| formula | space group | method | calculated excess of the least direct gap over the band gap in GLLB-SC [eV] |
|---|---|---|---|
| ZnTaO3F | Pc | GLLB-SC | 0.29 |
| CdReCO6 | P-1 | GLLB-SC | 0.08 |